DFT results

| formula | symmetry | method | result |
|---|---|---|---|
| BaSr₃Pd | Pc, No. 7 | r²SCAN+rVV10 | shortest Sr–Pd bond length 2.99 Å; shortest Ba–Pd bond length 3.02 Å |
| Y₂NiSi | Amm2, No. 38 | DFT (r2SCAN) | shortest Ni–Si bond length 2.45 Å; shortest Y–Ni bond length 2.94 Å |